Simulation summary

* Sc2AgSiN4 (P-6m2): PET-MAD-S 1.6 (machine-learned potential) volume of the conventional unit cell 99.57 Å³, number of atoms in the cell 8, volume per atom 12.45 Å³
* Al2Dy2SrO7 (I4/mmm): r2SCAN volume of the conventional unit cell (Z = 2) 265.0 Å³
* K (Im-3m): MACE-MPA-0 (machine-learned potential) unit-cell volume 149.6 Å³, number of atoms in the cell 2
* HfCe2O6 (P-3m1): BLYP+U volume of the unit cell (Z = 1) 119.9 Å³